| Formula | Symmetry | Case | Method | Remark | Result |
|---|---|---|---|---|---|
| Ta4MoSi3C8 | P3m1 | N substituting for C (site 4 of 8), 1 in 24 | HSE12s | - | density of states within about 0.4 eV of the Fermi energy 0.360 states/eV per atom |
| Sc3Pt4In | R-3m | neutral Sc-on-In antisite, 32-atom cell | MS-B86bl | - | density of states within about 0.4 eV of the Fermi energy 0.504 states/eV per atom |
| EuZn2Ge2 | I4/mmm, no. 139 | - | mBEEF | - | density of states within about 0.4 eV of the Fermi energy 0.525 states/eV per atom; spin polarisation of the electronic states near the Fermi level 48.68 %; maximum site-projected spin moment 6.719 μ_B |
| Mg2Sc2Pd5Pt7 | I-42m, no. 121 | - | MS1 | - | density of states within about 0.4 eV of the Fermi energy 0.754 states/eV per atom |
| NbAu2 | P6/mmm | Zr substituting for Au, 5.56% Zr | r²SCAN+SOC | - | density of states within about 0.4 eV of the Fermi energy 0.589 states/eV per atom |
| Mg5Ni | P-62m, no. 189 | - | DFT (LDA) | - | density of states within about 0.4 eV of the Fermi energy 0.433 states/eV per atom |
| NiCu4 | I4/m, no. 87 | - | DFT-PBEsol | - | density of states within about 0.4 eV of the Fermi energy 0.539 states/eV per atom; maximum zone-centre vibrational frequency of the computational cell 272.3 cm⁻¹ |
| Ti2Rh2Co2ZnAl | P-4m2, no. 115 | P-4m2 order with 100% unlike pairs | DFT-PBEsol | - | density of states within about 0.4 eV of the Fermi energy 0.608 states/eV per atom |
| Zr2Ti2Ru3N7 | R3m, no. 160 | -1.5% biaxial strain in the (0001) plane, other dimensions held | DFT-PBEsol | - | density of states within about 0.4 eV of the Fermi energy 0.386 states/eV per atom; E(ε) − E(0) 10.83 meV atom⁻¹; average in-plane stress (σ_xx + σ_yy)/2 (tensile > 0) -11.66 GPa |
| Y5C | R-3m, no. 166 | neutral yttrium-site vacancy (site 3 of 3), 24-atom cell | DFT (LDA) | - | density of states within about 0.4 eV of the Fermi energy 1.334 states/eV per atom |
| K2NbRuO6 | Fm-3m | - | DFT-PBEsol | - | density of states within about 0.4 eV of the Fermi energy 0.451 states/eV per atom |
| V2Se3Te | P-6m2, no. 187 | on the lattice of Mo2Se3Te | DFT (LDA) | - | density of states within about 0.4 eV of the Fermi energy 0.732 states/eV per atom; spin polarisation of the electronic states near the Fermi level -8.52 %; maximum site-projected spin moment 0.677 μ_B |
| HfTiAsSb | P3m1, no. 156 | P3m1 order with 12% unlike pairs | HSE12 | - | density of states within about 0.4 eV of the Fermi energy 0.374 states/eV per atom |
| ZrWMo2S8 | P-6m2 | - | GFN1-xTB (tight binding) | doubtful: the cell's symmetry or starting geometry may have kept it from a lower structure | density of states within about 0.4 eV of the Fermi energy 0.194 states/eV per atom |
| Nb3Mo2Ru | Cmmm, no. 65 | - | DFT-r2SCAN | - | density of states within about 0.4 eV of the Fermi energy 0.542 states/eV per atom |
| In2CuGa3O6 | C2/m | -1.5% biaxial strain in the (001) plane | r²SCAN+SOC | - | density of states within about 0.4 eV of the Fermi energy 0.207 states/eV per atom |